{"formula": "NaOsO3", "sg": "Pnma", "xc": "vdW-DF2", "cell volume V (20 atoms) [Å³]": 231.2}